Computed values

Li2GeSe2S [Cmc21] by r²SCAN+rVV10 → unit-cell volume (24 atoms) 535.2 Å³
Ga2As2STe5 [R3m] by BEEF-vdW → volume of the conventional unit cell (hexagonal axes) 840.2 Å³, number of atoms in the cell 30